DFT results

Within r²SCAN, Co2Pt2Ni3 (#166) (-3.6% uniaxial strain along [1-100]) is found to have a mean density of states in a window of roughly ±0.2 eV centred on E_F of 0.995 states/eV per atom, a spin polarisation in the vicinity of the Fermi level of -70.03 %, a largest single-site spin moment (m_max) of 2.076 μB, a total energy per atom referenced to zero strain of 15.09 meV per atom and a uniaxial stress σ (positive in tension) of -10.33 GPa. La2PSe (P4/mmm) was studied in LDA (VWN), where its mean density of states in a window of roughly ±0.2 eV centred on E_F equals 0.411 states/eV per atom and its ⟨v_F⟩ equals 6.274 10⁵ m/s.